crystal & space group & functional & result \\
\hline
SiTe2 & Pa-3 & BEEF-vdW & unit cell volume (Z = 4) 327.8 Å³; volume per atom 27.32 Å³ \\
ScCuSn & R3m & DFT-PBE & unit cell volume (hexagonal axes) 534.1 Å³; number of atoms in the cell 27 \\
sphalerite-type cadmium telluride & - & PBE+D4 & unit cell volume 276.8 Å³; number of formula units Z 4; volume per atom 34.60 Å³ \\
CuSbF₆ (copper(I) hexafluoroantimonate) & R-3 & DFT-r2SCAN & volume of the conventional unit cell (hexagonal axes, 24 atoms) 357.6 Å³ \\
LaIrPd & Imma & HSE12s & unit cell volume (12 atoms) 229.9 Å³ \\
HfIr₂In & I4/mmm & HISS & cell volume (8 atoms) 132.8 Å³; volume per atom 16.60 Å³ \\
rhombohedral indium monoselenide & - & PBE+D3(BJ) & cell volume V (hexagonal axes, 12 atoms) 351.9 Å³ \\
Mg₇(HAsO₄)₄(AsO₄)₂ & P-1 & DFT-r2SCAN & volume of the unit cell 458.0 Å³; number of atoms in the cell 41 \\